{"formula": "trigonal Hg4Cd2S3Se3", "sg": "P3m1, trigonal", "xc": "PBEsol", "unit cell volume (Z = 1) [Å³]": 323.2}
{"formula": "tetragonal Mo3Nb5", "sg": "P4/mmm, tetragonal", "xc": "HSE06", "unit cell volume [Å³]": 134.0, "number of formula units Z": 1}
{"formula": "orthorhombic Ni2La3N3SbP", "sg": "Cmcm, orthorhombic", "xc": "HSE03", "unit cell volume (40 atoms) [Å³]": 675.5}
{"formula": "reidite (ZrSiO4)", "xc": "rigid-ion Morse (force field)", "unit cell volume [Å³]": 238.5, "number of formula units Z": 4, "volume per atom [Å³]": 9.936}
{"formula": "cubic CsPbBr3", "sg": "Pm-3m", "xc": "PBE", "unit cell volume (5 atoms) [Å³]": 216.7}
{"formula": "orthorhombic Al2PBr", "sg": "Pmn2_1, orthorhombic", "xc": "PBEsol", "unit cell volume [Å³]": 213.8, "number of atoms in the cell": 8, "volume per atom [Å³]": 26.73}
{"formula": "tetragonal La8Ge5As", "sg": "I-4, tetragonal", "xc": "r2SCAN", "unit cell volume [Å³]": 821.8, "number of atoms in the cell": 28}
{"formula": "triclinic Ag2S2O7", "sg": "P-1, triclinic", "xc": "r2SCAN", "unit cell volume (22 atoms) [Å³]": 294.1, "volume per atom [Å³]": 13.37}
{"formula": "rhombohedral SiGe4", "sg": "R-3m, rhombohedral", "xc": "PBEsol", "unit cell volume (hexagonal axes) [Å³]": 665.4, "number of atoms in the cell": 30, "volume per atom [Å³]": 22.18}
{"formula": "hexagonal ZrHfCGe", "sg": "P-6m2, hexagonal", "xc": "r2SCAN", "unit cell volume (8 atoms) [Å³]": 129.5, "volume per atom [Å³]": 16.19}
{"formula": "cubic Laves phase Ni2Sc", "xc": "r2SCAN", "unit cell volume (24 atoms) [Å³]": 321.1}
{"formula": "α-Sn", "sg": "Fd-3m, cubic", "xc": "PET-OMAD-S (machine-learned potential)", "unit cell volume [Å³]": 278.4, "number of atoms in the cell": 8, "volume per atom [Å³]": 34.80}